Compound & Symmetry & Method & Remark & Result \\
\hline
triclinic BeAl$_2$Te$_3$Se & P1, no. 1 & DFT (LDA) & - & volume of the unit cell (7 atoms) 182.1 Å³ \\
Cs2KRbAu2P2 & Pm & DFT (LDA) & - & volume of the unit cell 236.5 Å³; number of formula units Z 1 \\
tetragonal Fe$_4$Al$_3$Si & P4/mmm, no. 123 & DFT-r2SCAN & - & volume of the unit cell (Z = 1) 94.88 Å³ \\
tetragonal HfWO$_5$ & I4mm, no. 107 & LDA+U & - & volume of the unit cell (Z = 2) 263.8 Å³; volume per atom 18.84 Å³ \\
tetragonal Mg$_2$IrIn & P4/mmm, no. 123 & DFT-r2SCAN & - & volume of the unit cell (Z = 1) 73.36 Å³ \\
monoclinic Sm$_2$MnRhO$_6$ & P2$_1$/c, no. 14 & DFT-r2SCAN & - & volume of the unit cell (Z = 2) 235.0 Å³; volume per atom 11.75 Å³ \\
monoclinic PdAu$_2$Cu$_3$Sn$_2$ & Pm, no. 6 & DFT-PBE & - & volume of the unit cell 133.7 Å³; number of atoms in the cell 8 \\
Y5Ru4Ni & P4/mmm & MACE-MPA-0 (machine-learned potential) & - & volume of the unit cell 199.2 Å³; number of atoms in the cell 10 \\
rhombohedral V$_9$Nb$_4$ & R-3m, no. 166 & PET-OMat-S (machine-learned potential) & - & volume of the unit cell (hexagonal axes) 593.0 Å³; number of atoms in the cell 39; volume per atom 15.21 Å³ \\
monoclinic Rb$_2$Pu$_2$ZrTe$_6$ & C2/m, no. 12 & r2SCAN+rVV10 & - & volume of the unit cell 865.9 Å³; number of formula units Z 2 \\
trigonal Nb$_4$CN$_3$ & P-3m1, no. 164 & DFT-PBE & - & volume of the unit cell (8 atoms) 87.40 Å³; volume per atom 10.93 Å³ \\
cubic Sr$_2$YFeO$_6$ & Fm-3m, no. 225 & DFT-HSE06 & not the ground state & volume of the unit cell (Z = 4) 514.7 Å³ \\
monoclinic gadolinium oxide & - & SevenNet-l3i5 (machine-learned potential) & - & volume of the unit cell (30 atoms) 443.0 Å³; volume per atom 14.77 Å³ \\
CdRuO4 & P-1 & DFT-r2SCAN & - & volume of the unit cell 148.1 Å³; number of formula units Z 2 \\
δ-cesium lead iodide & Pnma, no. 62 & WC & - & volume of the unit cell (Z = 4) 875.4 Å³; volume per atom 43.77 Å³ \\
tetragonal Pb$_2$Si$_3$Ge$_5$ & I-4m2, no. 119 & DFT-r2SCAN & - & volume of the unit cell 499.7 Å³; number of formula units Z 2 \\
monoclinic Fe$_2$ReCl$_{10}$ & C2/m, no. 12 & r2SCAN+U+rVV10 & - & volume of the unit cell (Z = 2) 613.1 Å³; volume per atom 23.58 Å³ \\
rock-salt CaSe & Fm-3m & DFT-r2SCAN & - & volume of the unit cell 210.1 Å³; number of formula units Z 4 \\
rhombohedral In$_5$B$_2$N$_7$ & R3m, no. 160 & DFT-r2SCAN & - & volume of the unit cell (hexagonal axes) 543.2 Å³; number of formula units Z 3; volume per atom 12.93 Å³ \\
orthorhombic Pb$_2$Sc$_2$O$_5$ & Pbam, no. 55 & DFT-r2SCAN & - & volume of the unit cell (Z = 2) 266.0 Å³ \\
monoclinic Rb$_2$La$_2$PuO$_6$ & C2/m, no. 12 & r2SCAN+U & - & volume of the unit cell 459.8 Å³; number of formula units Z 2 \\
rhombohedral Mg$_3$Zn$_2$SeTe$_4$ & R3m, no. 160 & PET-OMAD-S (machine-learned potential) & - & volume of the unit cell (hexagonal axes) 894.8 Å³; number of formula units Z 3; volume per atom 29.83 Å³ \\
ZnTe & R3m & DFT-PBEsol & - & volume of the unit cell (hexagonal axes) 502.3 Å³; number of atoms in the cell 18 \\
hexagonal HfZrCSb & P6$_3$mc, no. 186 & AM05 & - & volume of the unit cell (Z = 2) 138.0 Å³ \\